DFT results

At the PBE+D3 level, Al2NP (P-6m2) shows a cell volume of 65.09 Å³ and a number of formula units Z of 1.
At the r²SCAN+U level, Mg2FeMoO6 (P1) shows a cell volume (10 atoms) of 106.4 Å³ and a volume per atom of 10.64 Å³.